Computed values

We ran r2SCAN on Ta2PdGa3 (P63/mmc, no. 194) and found that its energy above the hull (EAH) is 42 meV per atom, its cohesive energy is 5.15 eV/atom, its DOS(E_F) is 0.32 per eV per atom, its unrenormalised electronic heat capacity coefficient is 4.56 mJ/(mol K²), its D_calc is 12.3 g/cc and its E_form (SOC) is -0.391 eV/atom.

When KMn3 (P63/mmc) is calculated with r2SCAN, harmonic, at constant volume, the r²SCAN-calculated harmonic lattice heat capacity C_v at 298 K is 96.8 J/(mol K).

We ran r2SCAN on Hf5Ru4Ag (P4/mmm) and found that its energy above the hull (EAH) is 47 meV per atom, its cohesive energy is 6.65 eV/atom, its DOS(E_F) is 0.33 per eV per atom, its unrenormalised electronic heat capacity coefficient is 7.8 mJ/(mol K²), its D_calc is 13.39 g/cc and its E_form (SOC) is -0.674 eV/atom.

We ran r2SCAN on LaMg2Cu2Sn2 (R-3m, no. 166) and found that its energy above the hull (EAH) is 46 meV per atom, its cohesive energy is 3.48 eV/atom, its DOS(E_F) is 0.24 per eV per atom, its unrenormalised electronic heat capacity coefficient is 3.92 mJ/(mol K²), its D_calc is 5.96 g/cc and its E_form (SOC) is -0.388 eV/atom.